Al$_{7}$P$_{5}$Sb$_{2}$ [R3m]; HISS; mean electron effective mass: 0.32 m_e